Calculations on P on S's site in AgScS2 [P-3m1] (in the growth that favours it most) with r2SCAN with HSE06 band edges yield a ΔHf (EF = E_VBM + Eg/2) of 2.15 eV.

With r2SCAN+rVV10 with HSE06 band edges, we obtain for Gaᵢ in calcium selenogallate [#97] (under the most favorable growth conditions for the defect) a ΔHf (EF = E_VBM + Eg/2) of 0.94 eV.

Calculations on P_O in sinoite (disilicon dinitride oxide) (under the most favorable growth conditions for the defect) with r2SCAN with HSE06 band edges yield a ΔHf (EF = E_VBM + Eg/2) of 2.37 eV.

Calculations on Li_Mg in ordered Mg₀.₄Cd₀.₆Se [#119] (under the most favorable growth conditions for the defect) with r2SCAN+rVV10 with HSE06 band edges (remark: further charges may be stable) yield a ΔHf (EF = E_VBM + Eg/2) of 0.36 eV.